Q: What does r2SCAN give for the Cu-Au-Zn compound Cu$_{2}$Au$_{6}$Zn (space group P4$_{2}$/mnm)?
A: The mean interband ε2 from 800 to 2500 nm is 22.

Q: What does r2SCAN+U give for FeNbO$_{3}$F (space group P2$_{1}$/m) (T/K = 300)?
A: The frequency below which heat is carried in 100 nm grains (50%) is 82 cm-1 and the frequency below which heat is carried in 100 nm grains (90%) is 592 cm-1.

Task: estimate the r2SCAN result for Ag$_{2}$Ir$_{3}$O$_{8}$ (silver iridium oxide) (space group C2/m).
Answer: states at the Fermi level per eV per atom of its element (Ag 4d) 0.21, states at the Fermi level per eV per atom of its element (Ir 5d) 0.85 and states at the Fermi level per eV per atom of its element (O 2p) 0.28

Q: What does r2SCAN give for Lu$_{5}$Y$_{3}$O$_{12}$ (lutetium yttrium oxide) (space group I2$_{1}$2$_{1}$2$_{1}$)?
A: The electrons per atom (filled shells, O 2p) is 4.9 and the band centre from the valence band top (filled shells, O 2p) is -1.85 eV.

Q: What does r2SCAN+U+rVV10 give for Li$_{4}$MnBr$_{6}$F (space group F-43m)?
A: The states at the Fermi level per eV per atom of its element (Mn 3d) is 0.84, the states at the Fermi level per eV per atom of its element (Br 4p) is 0.50 and the states at the Fermi level per eV per atom of its element (F 2p) is 0.001.

Task: estimate the r2SCAN result for U$_{2}$O$_{2}$Te (space group I4/mmm).
Answer: cohesive energy 6.47 eV/atom, density 10.3 g/cm³ and formation energy with spin-orbit coupling -2.657 eV/atom

Q: What does HSE06 give for NaLiSe (space group F-43m)?
A: The formation energy is -1.22 eV/atom.

Task: estimate the rVV10 result for Ga2Se2S (space group Cm).
Answer: lowest optical phonon at the zone centre (negative if imaginary) 19.82 cm⁻¹

Q: What does r2SCAN give for the Mo-Fe-Al compound MoFe$_{6}$Al$_{5}$ (space group Cmmm)?
A: The electrons per atom (filled shells, Mo 4d) is 5.3, the band centre from the Fermi level (filled shells, Mo 4d) is -3.19 eV, the electrons per atom (filled shells, Fe 3d) is 6.9, the band centre from the Fermi level (filled shells, Fe 3d) is -2.22 eV, the electrons per atom (filled shells, Al 3p) is 2.4 and the band centre from the Fermi level (filled shells, Al 3p) is -3.98 eV.

Task: estimate the r2SCAN+rVV10 result for the NbRu(110) [P4/mmm]/MoSe$_{2}$(0001) [P6$_{3}$/mmc] interface.
Answer: shortest distance across 2.59 Å and interface dipole -0.263 eV

Task: estimate the r2SCAN result for Sc5AuAl4 (space group P4/mmm).
Answer: unscreened plasma energy of free electrons 3.06 eV, least unscreened plasma energy over polarisations 1.74 eV, lowest plasmon 14.02 eV, plasmonic quality −ε1/ε2 at 633 nm 0.10, sunlight absorbed by an opaque piece 43 % and daylight through a 10 nm film 22 %

Task: estimate the r2SCAN+rVV10 with HSE06 band edges result for Co on Sr's site in BaSr2As2 (space group P-3m1) (in the growth that favours it most).
Answer: formation energy with Fermi level at valence band top (charge -3) 8.50 eV